When Sc8Ag4ZnCd3 (Fmm2) is calculated with PET-OMat-S (machine-learned potential), the unit-cell volume (64 atoms) is 1336 Å³.
We ran r²SCAN+rVV10 on K2PaSe3 (C2/m) and found that its unit-cell volume is 745.4 Å³, its number of formula units Z is 4 and its volume per atom is 31.06 Å³.
We ran rev-vdW-DF2 on WReS2Se2 (Cm) and found that its unit-cell volume (Z = 2) is 229.9 Å³ and its volume per atom is 19.16 Å³.
When KHf2BTe2 (P-3m1) is calculated with DFT-r2SCAN, the unit-cell volume is 141.7 Å³ and the number of atoms in the cell is 6.
When Pb3SnTi2O9 (P4/mmm) is calculated with DFT-PBEsol, the unit-cell volume (15 atoms) is 188.2 Å³.
We ran SevenNet-0 (machine-learned potential) on Pt4Co4Al (I4/mmm) and found that its unit-cell volume is 241.5 Å³ and its number of atoms in the cell is 18.
We ran DFT-PBEsol on Sr2CuGa (R3m) and found that its unit-cell volume (hexagonal axes, 12 atoms) is 384.1 Å³.
When LiTiVO5 (C2/c) is calculated with DFT-r2SCAN, the unit-cell volume is 371.5 Å³ and the number of atoms in the cell is 32.